Computed values

ZnMg3CdO5 in P1
functional: GGA-PBEsol
E_f: -2.11 eV/atom

Sn4Ce3Li4 in Immm
functional: r²SCAN
E_f: -0.70 eV/atom

Np2AgLiO2Te2 in P-4m2
functional: r²SCAN
E_f: -2.06 eV/atom

FeInF6 in P-1
functional: r²SCAN
E_f: -2.70 eV/atom

V2HfO5 in P21/c
functional: r2SCAN+U
E_f: -3.01 eV/atom

PtPbO4 in P2/m
functional: SevenNet-l3i5 (machine-learned potential)
E_f: -0.62 eV/atom

Y6Si2BiTe3 in C2/m
functional: r2SCAN+rVV10
E_f: -1.35 eV/atom

AlSc6N7 in I4/mmm
functional: BEEF-vdW
E_f: -1.74 eV/atom

tungsten (W) in Pm-3n, spin polarization neglected
functional: r²SCAN
E_f: 0.11 eV/atom

TlKS in Pnma
functional: HSE06
remark: doubtful: it includes the strain energy of another functional's geometry
E_f: -0.75 eV/atom

Hf2MgSc6 in P-6m2
functional: r²SCAN
E_f: 0.05 eV/atom

AlBa2P2 in Cmc21
functional: PET-OMat-S (machine-learned potential)
E_f: -0.86 eV/atom

SnZn2GeP4 in I-4
functional: r²SCAN
E_f: -0.28 eV/atom

Zn4Y3Li in Im-3m
functional: r²SCAN
E_f: -0.31 eV/atom

NiBa3Sb2O9 in P63/mmc
functional: r2SCAN+U
E_f: -2.35 eV/atom

AlIrMnNb in F-43m
functional: LDA
E_f: -0.52 eV/atom

C15 ZrCr2 in Fd-3m
functional: vdW-DF2
E_f: -0.04 eV/atom

TaNbFe in I4mm
functional: r²SCAN
E_f: 0.01 eV/atom

Mo2W2STe7 in P3m1
functional: HSE06
remark: doubtful: it includes the strain energy of another functional's geometry
E_f: -0.29 eV/atom

HgCd2MgS4 in Amm2
functional: GGA-PBEsol
E_f: -0.72 eV/atom

La0.25Zr0.75Ge in Pnma, random mixed crystal
functional: r²SCAN
E_f: -0.78 eV/atom

Sn2In2Au3 in C2/m
functional: r²SCAN
E_f: -0.13 eV/atom

calcium stannate (CaSnO3) in Pnma
functional: MS2
E_f: -2.33 eV/atom

SnMnSb in Fmmm
functional: r²SCAN
E_f: 0.02 eV/atom